First-principles data

1. Fe2MnPt in P-6m2: DFT (PBEsol) cell volume (Z = 1) 51.79 Å³
2. CaCd2P2 in C2/m: DFT-LDA unit cell volume (10 atoms) 208.9 Å³
3. Y2PdNi2 in P4/mbm: DFT (PBE) unit cell volume 186.3 Å³, number of atoms in the cell 10
4. Bi2Cl2OSe in Cm, #8: rVV10 unit cell volume 304.6 Å³, number of atoms in the cell 12
5. CoCu3 in C2/m, #12: EAM (force field) cell volume V 93.21 Å³, number of formula units Z 2, volume per atom 11.65 Å³
6. Ag3Cu3Ti2 in Pmm2, #25: EAM (force field) cell volume 125.9 Å³, number of atoms in the cell 8
7. C6H22Cl4N2Sn in P-1, #2: rVV10 unit-cell volume (35 atoms) 363.7 Å³
8. F7GaNiTl2 in Imma, #74: PBE+U unit cell volume 691.7 Å³, number of atoms in the cell 44, volume per atom 15.72 Å³
9. InPPbSe in P3m1, #156: rev-vdW-DF2 unit cell volume 118.4 Å³, number of atoms in the cell 4
10. C2Hf4PZn in P-6m2, #187: AM05 unit cell volume (Z = 1) 122.9 Å³, volume per atom 15.36 Å³
11. HfOSi in P4/nmm, #129: r2SCAN meta-GGA conventional cell volume (Z = 2) 87.90 Å³
12. Na4SnO4 in P-1: DFT (PBE) unit-cell volume 280.3 Å³, number of atoms in the cell 18, volume per atom 15.57 Å³
13. SbSe2 in P-3m1, #164: rev-vdW-DF2 volume of the conventional unit cell (Z = 1) 77.33 Å³
14. CFLaN2 in P2_1/m, #11: optPBE-vdW cell volume V 137.0 Å³, number of formula units Z 2
15. Sn2S3 in C2/m: rVV10 unit cell volume (Z = 2) 239.9 Å³, volume per atom 23.99 Å³
16. FeCN2 in P-6m2: optPBE-vdW cell volume V (Z = 2) 83.04 Å³
17. Cu2PbTm2 in P4/mbm, #127: r2SCAN meta-GGA unit-cell volume (10 atoms) 205.2 Å³, volume per atom 20.52 Å³
18. MgZrN2 in I41/amd: DFT (PBE) unit cell volume (Z = 4) 185.3 Å³
19. Cd3Te4Zn in I-42m, #121: PET-OMAD-S (machine-learned potential) volume of the conventional unit cell 521.0 Å³, number of formula units Z 2
20. AsTeY2 in R3m, #160: r2SCAN+SOC cell volume V (hexagonal axes) 325.8 Å³, number of formula units Z 3, volume per atom 27.15 Å³
21. Hf2O8TiZr in I-4, #82: SCAN unit cell volume 259.3 Å³, number of formula units Z 2, volume per atom 10.81 Å³
22. AgCsLi2Po2 in C2/m, #12: r2SCAN+rVV10 conventional cell volume 756.0 Å³, number of formula units Z 4
23. C2GaGeHf4 in P-6m2, #187: DFT (PBEsol) volume of the unit cell (8 atoms) 126.4 Å³
24. layered perovskite O4RuSr2 in I4/mmm, #139: RPBE volume of the unit cell (14 atoms) 200.5 Å³